Q: What does PBEsol+DMFT at 600 K give for lanthanum palladium oxide (LaPd$_2$O$_4$) (space group No. 88) (double counting: following, kelvin: 600)?
A: The relative DMFT spectral weight of the magnetic ions at the poorer gap edge (taken as 0 for no gap or a gap set by a wide band) is 0.0 % and the electronic heat capacity coefficient by DMFT is 3.50 mJ/(mol K²).

Q: What does PBEsol+DMFT at 600 K give for sodium nickel oxide (NaNi$_2$O$_4$) (space group No. 12) (double counting: following, kelvin: 600)?
A: The relative DMFT spectral weight of the magnetic ions at the poorer gap edge (taken as 0 for no gap or a gap set by a wide band) is 0.0 % and the electronic heat capacity coefficient by DMFT is 41.3 mJ/(mol K²).

Q: What does PBEsol+DMFT at 600 K with a fixed double counting give for potassium titanium selenide (KTiSe$_2$) (space group No. 166) (double counting: fixed, kelvin: 600)?
A: The relative DMFT spectral weight of the magnetic ions at the poorer gap edge (taken as 0 for no gap or a gap set by a wide band) is 0.0 % and the electronic heat capacity coefficient by DMFT is 18.8 mJ/(mol K²).

Task: estimate the PBEsol+DMFT at 600 K with a fixed double counting result for AgCo8S8 (space group Fm-3m) (double counting: fixed, kelvin: 600).
Answer: relative DMFT spectral weight of the magnetic ions at the poorer gap edge (taken as 0 for no gap or a gap set by a wide band) 0.0 % and electronic heat capacity coefficient by DMFT 51 mJ/(mol K²)

Task: estimate the PBEsol+DMFT at 600 K result for lithium magnesium nickel oxide (Li$_4$MgNi$_3$O$_8$) (space group No. 166) (double counting: following, kelvin: 600).
Answer: relative DMFT spectral weight of the magnetic ions at the poorer gap edge (taken as 0 for no gap or a gap set by a wide band) 0.0 % and electronic heat capacity coefficient by DMFT 48 mJ/(mol K²)

Task: estimate the PBEsol+DMFT at 600 K result for NaSrTc2O6 (space group I-42m) (double counting: following, kelvin: 600).
Answer: relative DMFT spectral weight of the magnetic ions at the poorer gap edge (taken as 0 for no gap or a gap set by a wide band) 0.0 % and electronic heat capacity coefficient by DMFT 35 mJ/(mol K²)

Q: What does PBEsol+DMFT at 600 K with a fixed double counting give for Ti3Sb (space group Pm-3n) (double counting: fixed, kelvin: 600)?
A: The relative DMFT spectral weight of the magnetic ions at the poorer gap edge (taken as 0 for no gap or a gap set by a wide band) is 0.0 % and the electronic heat capacity coefficient by DMFT is 23.2 mJ/(mol K²).

Task: estimate the PBEsol+DMFT at 600 K with a fixed double counting result for FeRhS4 (space group P21/c).
Answer: relative DMFT spectral weight of the magnetic ions at the poorer gap edge (taken as 0 for no gap or a gap set by a wide band) 0.0 % and electronic heat capacity coefficient by DMFT 19.2 mJ/(mol K²)